Simulation summary

With MACE-MPA-0+D3(BJ) (machine-learned potential), we obtain for Ca2AlBiO6 (space group P21/c) a lowest optical phonon frequency at Γ (imaginary shown as negative) of 88.67 cm-1.